Compound & Space group & Functional & E$_{form}$ [eV per atom] \\
\hline
LiSc(IO$_3$)$_4$ & P$\bar{1}$ & r2SCAN+rVV10 & -1.06 \\
MnCo$_2$CuN & P4/mmm & r²SCAN & -0.10 \\
Ag$_3$InSnBi & R3 & PBEsol & 0.04 \\
UI2Cl & #63 & r2SCAN+rVV10 & -1.60 \\